First-principles data

DFT-r2SCAN run on La8Ge5P (I-4) finished: K0 = 54 GPa
AM05 run on SnGe3 (Pmn21) (remark: doubtful: it includes the strain energy of another functional's geometry) finished: formation energy = 0.05 eV atom⁻¹
r2SCAN+U run on Mn2ZrF8 (I-4) finished: principal component of the electric field gradient at the manganese site = 3.06 ×10²¹ V/m², Mn-site field-gradient asymmetry parameter = 0.42, magnitude of CQ(Mn) = 24.4 MHz, highest-frequency Mn NQR line = 7.10 MHz, principal component of the electric field gradient at the zirconium site = 7.28 ×10²¹ V/m², Zr-site field-gradient asymmetry parameter = 0.00
r2SCAN+rVV10 run on C9H8MgN2O6 (Cc) finished: K0 = 22 GPa